When monoclinic Ga6PN5 (Cm, #8) is calculated with SevenNet-l3i5 (machine-learned potential), the unit cell volume is 308.7 Å³ and the number of formula units Z is 2.
When rhombohedral Mo2O3 (R-3c, #167) is calculated with DFT (PBEsol), the unit cell volume (hexagonal axes, 30 atoms) is 309.9 Å³.
When orthorhombic W3MoN4 (Amm2, #38) is calculated with DFT (PBEsol), the unit cell volume is 160.5 Å³ and the number of atoms in the cell is 16.
We ran PET-OMat-S (machine-learned potential) on orthorhombic PbSn2Si (Pmm2, #25) and found that its unit cell volume is 135.3 Å³ and its number of atoms in the cell is 4.
When orthorhombic ZnCu2F6 (Pnnm, #58) is calculated with r2SCAN meta-GGA, the unit cell volume (18 atoms) is 215.5 Å³ and the volume per atom is 11.97 Å³.
When monoclinic Bi8O8TeS3 (C2/m, #12) is calculated with r2SCAN meta-GGA, the unit cell volume is 745.6 Å³ and the number of formula units Z is 2.
We ran DFT (PBEsol) on trigonal Tl2Te (P-3m1, #164) and found that its unit cell volume is 101.0 Å³, its number of formula units Z is 1 and its volume per atom is 33.66 Å³.
When tetragonal Ni16La7 (I-42m, #121) is calculated with r2SCAN meta-GGA, the unit cell volume (46 atoms) is 759.5 Å³ and the volume per atom is 16.51 Å³.
When tetragonal CuIr5Ti4 (P4/mmm, #123) is calculated with r2SCAN meta-GGA, the unit cell volume is 145.0 Å³, the number of atoms in the cell is 10 and the volume per atom is 14.50 Å³.
We ran DFT (PBEsol) on monoclinic InB3Sb2As2 (Cm, #8) and found that its unit cell volume (Z = 2) is 299.7 Å³.
When Hf4Ni2AsP (P-1) is calculated with r2SCAN meta-GGA, the unit cell volume (16 atoms) is 265.0 Å³.
We ran PBE+D3(BJ) on TiZr2S4Se2 (P-3m1) and found that its unit cell volume (9 atoms) is 191.4 Å³.
We ran r2SCAN meta-GGA on tetragonal AlCrLa2O6 (P4/mmm, #123) (remark: not the ground state) and found that its unit cell volume (10 atoms) is 112.5 Å³ and its volume per atom is 11.25 Å³.
We ran r2SCAN meta-GGA on orthorhombic AlCu4BaGe3 (Cmcm, #63) and found that its unit cell volume is 628.6 Å³, its number of formula units Z is 4 and its volume per atom is 17.46 Å³.
When hexagonal Os3ZrB2 (P6/mmm, #191) is calculated with MACE-MPA-0 (machine-learned potential), the unit cell volume (6 atoms) is 77.78 Å³ and the volume per atom is 12.96 Å³.
We ran PET-OMat-S (machine-learned potential) on NaMg2AlSe4 (I-42m) and found that its unit cell volume is 434.5 Å³ and its number of formula units Z is 2.
When tetragonal Al2CuZr (P4/mmm, #123) is calculated with OFR2, the unit cell volume (4 atoms) is 63.94 Å³.
When NbMoPd (P4/nmm) is calculated with PET-OMAD-S (machine-learned potential), the unit cell volume (Z = 2) is 94.90 Å³ and the volume per atom is 15.82 Å³.
We ran BEEF-vdW on rhombohedral TaBaN2 (R-3m, #166) and found that its unit cell volume (hexagonal axes) is 176.6 Å³ and its number of atoms in the cell is 12.
When rhombohedral MoTa3C4 (R-3m, #166) is calculated with HSE03, the unit cell volume (hexagonal axes) is 259.4 Å³ and the number of atoms in the cell is 24.
When trigonal NaGeO6I (P312, #149) is calculated with DFT (PBEsol), the unit cell volume is 114.3 Å³ and the number of atoms in the cell is 9.
When hexagonal SnHfScC (P-6m2, #187) is calculated with r2SCAN meta-GGA, the unit cell volume is 141.8 Å³ and the number of atoms in the cell is 8.
When tetragonal Zn2Pt2Co2ZrHf (P-4m2, #115) is calculated with SevenNet-l3i5 (machine-learned potential), the unit cell volume is 122.9 Å³, the number of formula units Z is 1 and the volume per atom is 15.36 Å³.
When orthorhombic Mn2C (Pnnm, #58) is calculated with MS-PBEl (remark: doubtful), the unit cell volume (Z = 2) is 62.05 Å³ and the volume per atom is 10.34 Å³.